First-principles data

## niobium diarsenide (NbAs₂) [C2/m]
PET-MAD-S 1.6 (machine-learned potential) results
unit cell volume (Z = 4): 220.4 Å³

## Pd₂BiTe [P-6m2]
MACE-MPA-0 (machine-learned potential) results
unit cell volume: 90.79 Å³
number of formula units Z: 1

## BeAl2SiP4 [I-42m]
PET-OMat-S (machine-learned potential) results
unit cell volume (16 atoms): 301.9 Å³

## P₂Se [P2₁/m]
rVV10 results
unit cell volume (Z = 2): 134.7 Å³
volume per atom: 22.45 Å³

## In₃P₂ [R-3m]
MS-B86bl results
unit cell volume (hexagonal axes, Z = 3): 339.1 Å³

## ScNiPt₃Au [R3m]
r2SCAN results
unit cell volume (hexagonal axes, 18 atoms): 287.2 Å³

## antiperovskite lithium oxychloride
PET-OMAD-S+D3(BJ) (machine-learned potential) results
unit cell volume (5 atoms): 53.75 Å³

## SnMgSe2 [P63mc]
BEEF-vdW results
unit cell volume (8 atoms): 240.0 Å³
volume per atom: 30.00 Å³

## KAl(CO₃)₂ [R-3]
PBE results
unit cell volume (hexagonal axes): 356.1 Å³
number of formula units Z: 3

## HfTiTaN₃ [P-3m1]
PET-OMAD-S (machine-learned potential) results
unit cell volume (Z = 2): 124.8 Å³

## CaMgRh₂O₂ [Fmmm]
PBEsol results
unit cell volume: 674.6 Å³
number of formula units Z: 8
volume per atom: 14.05 Å³

## RbNa₃Mn₂F₁₂ [P-4m2]
PBE+U results
unit cell volume (18 atoms): 263.7 Å³